Calculated properties

r2SCAN and r2SCAN+rVV10 run on cubic K3AsS3 (P2_13, #198) (remark: signs depend on the cell's orientation) finished: Pockels tensor component r41 (electronic part) = 0.17 pm/V
r2SCAN and r2SCAN+rVV10 run on MgHgTe2 (Pmn21) (remark: signs depend on the cell's orientation) finished: Pockels tensor component r13 (electronic part) = 6.78 pm/V, Pockels tensor component r51 (electronic part) = 7.42 pm/V, Pockels tensor component r23 (electronic part) = -5.89 pm/V, Pockels tensor component r42 (electronic part) = -5.85 pm/V, Pockels tensor component r33 (electronic part) = 0.20 pm/V
r²SCAN run on hexagonal La3ZnAlS7 (P6_3, #173) (remark: signs depend on the cell's orientation) finished: Pockels tensor component r33 (electronic part) = -0.14 pm/V, Pockels tensor component r13 (electronic part) = 0.28 pm/V, Pockels tensor component r51 (electronic part) = 0.30 pm/V, Pockels tensor component r41 (electronic part) = 0.00 pm/V
r²SCAN run on Cu2S (P43212) (remark: signs depend on the cell's orientation) finished: Pockels tensor component r41 (electronic part) = 0.00 pm/V